First-principles data

Within GGA-PBEsol, Na2Mg2Zr8In3N4 (space group P3m1) is found to have a total spin moment of 0.00 μB per formula unit.

CoF3 (space group Pbam) was studied in r2SCAN+U, where its total spin moment equals 0.00 μB per formula unit.

CuSO4 (space group P2_1/m) was studied in HLE17 (remark: not the ground state), where its total spin moment equals 1.00 μB per formula unit.

Within PBEsol+SOC, HfZrIr2Co2Tl2 (space group P-4m2) (remark: another spin order may be lower) is found to have a total spin moment of 2.08 μB per formula unit.

Within r2SCAN+U+rVV10, Cu3O2(O2) (space group P2_1/c) is found to have a total spin moment of 0.00 μB per formula unit.

Within r2SCAN+rVV10, Nb2H (space group C222) is found to have a total spin moment of 0.00 μB per formula unit.

Within r²SCAN, VMnCrAlO6 (space group R3) (remark: another spin order may be lower) is found to have a total spin moment of 9.0 μB per formula unit.

K2SnCl6 (space group R-3) was studied in r2SCAN+rVV10, where its total spin moment equals 0.00 μB per formula unit.

Within LDA, NaMoTl2F6 (space group Fm-3m) is found to have a total spin moment of 3.0 μB per formula unit.

MnGe (space group Pm-3m) was studied in GGA-PBEsol (remark: another spin order may be lower), where its total spin moment equals 0.86 μB per formula unit.

Ag6AsI3 (space group R-3c) was studied in r2SCAN+D4, where its total spin moment equals 0.00 μB per formula unit.

Within r²SCAN, RbNaCoMnSe3 (space group P-1) is found to have a total spin moment of 0.00 μB per formula unit.

CaBeF4 (space group I4_1/a) was studied in r²SCAN, where its total spin moment equals 0.00 μB per formula unit.

Fe3Co3B4O12 (space group R3) was studied in r²SCAN (remark: another spin order may be lower), where its total spin moment equals 2.99 μB per formula unit.

Within r2SCAN+rVV10, NaTlBi4 (space group Pmmm) is found to have a total spin moment of 0.00 μB per formula unit.

LiCa4Ni3N4 (space group Pccm) was studied in GGA-PBEsol (remark: the magnetic order is undecided), where its total spin moment equals 0.00 μB per formula unit.

Within GGA-PBEsol, BaRhWO6 (space group P312) (remark: another spin order may be lower) is found to have a total spin moment of 1.0 μB per formula unit.

Mg4Sc5In3S16 (space group P2) was studied in r2SCAN+rVV10, where its total spin moment equals 0.00 μB per formula unit.

Within r2SCAN+rVV10, Mg2RuB6 (space group Pbam) is found to have a total spin moment of 0.00 μB per formula unit.

Within r²SCAN, La2Au3In5 (space group Cmc2_1) is found to have a total spin moment of 0.00 μB per formula unit.

SrPb2F6 (space group P-62m) was studied in HSE, where its total spin moment equals 0.00 μB per formula unit.

Within r2SCAN+rVV10, HfTe4 (space group P4/mcc) is found to have a total spin moment of 0.00 μB per formula unit.

MgVI4 (space group P2/m) was studied in vdW-DF-cx (remark: another spin order may be lower), where its total spin moment equals 3.0 μB per formula unit.

Within r2SCAN+rVV10, Co2HfSi (space group Pnma) (remark: the magnetic order is undecided) is found to have a total spin moment of 0.00 μB per formula unit.